Calculated properties

CaMg(CO3)2 (#155) | HSE06 | total magnetic moment 0.00 μB per formula unit
MnAuAg (#107) | HSEsol | magnetic moment 4.30 μB/formula unit
TiCo (#221) | PBE (remark: not the ground state) | total spin moment 0.86 μB/formula unit
hexagonal CsMgCl3 (P63/mmc) | r2SCAN | total spin moment 0.00 μB/formula unit
In2B (C2) | r2SCAN | net magnetic moment 0.00 μB per formula unit
Sm3MnPO3Te (#129) | r2SCAN (remark: 4f moments left out) | net moment 0.00 μB/formula unit
Tb3GaO6 (#36) | HSE06 (remark: 4f moments left out) | magnetic moment per formula unit 0.00 μB
RuCo4NiTi2 (#166) | PBEsol (remark: another spin order may be lower) | magnetic moment 4.68 μB per formula unit
ZrB4 (#127) | r2SCAN | magnetic moment 0.00 μB per formula unit
MgCdVO4 (#8) | revPBE0 (remark: another spin order may be lower) | total spin moment 1.00 μB per formula unit
Li2Ga7 (#160) | r2SCAN | total magnetic moment per formula unit 0.00 μB
GdAgO3 (#57) | r2SCAN | net moment 0.00 μB/formula unit
BaBi2O4 (#12) | r2SCAN+rVV10 | net magnetic moment per formula unit 0.00 μB
SnICl2 (P-1) | r2SCAN+rVV10 | magnetic moment 0.00 μB/formula unit
La4V6O19 (#5) | PBE+U | total spin moment 0.00 μB/formula unit
KCuPO4 (#61) | r2SCAN+U | total spin moment per formula unit 0.00 μB
Sc2RuBe (#123) | PBEsol | total magnetic moment per formula unit 0.00 μB
CaCrRh2 (P4/mmm) | PBEsol (remark: another spin order may be lower) | total magnetic moment per formula unit 2.07 μB
PuSi2 (I41/amd) | HSE06 (remark: not the ground state) | magnetic moment 4.82 μB per formula unit
MnPd2 (#63) | r2SCAN (remark: not the ground state) | net magnetic moment 4.71 μB/formula unit
AgAuHg (#156) | r2SCAN+rVV10 | magnetic moment per formula unit 0.00 μB
Sr2ZrIrO6 (#12) | r2SCAN+D3(BJ) (remark: another spin order may be lower) | total spin moment per formula unit 1.0 μB
Sc2V3O8 (#5) | r2SCAN | total spin moment 0.00 μB per formula unit
NaYbIn4 (#187) | PBE | total magnetic moment per formula unit 0.00 μB
AcB6 (#221) | r2SCAN | net magnetic moment 0.00 μB per formula unit
CaRh3Ge2 (#191) | r2SCAN | net moment per formula unit 0.00 μB
RbLa2CuSe4 (#63) | HSE06 | net magnetic moment 0.00 μB/formula unit
Cr6Ga2Al3 (#186) | PBE | total spin moment 0.00 μB/formula unit
CsCdIn2 (#63) | r2SCAN+rVV10 | total spin moment per formula unit 0.00 μB
Cd3SeS2 (#164) | r2SCAN+rVV10 | net moment 0.00 μB per formula unit
Na2HgGeO4 (I-4) | r2SCAN | magnetic moment 0.00 μB/formula unit
Sc8As3Se4 (C2/m) | r2SCAN | net magnetic moment 0.00 μB per formula unit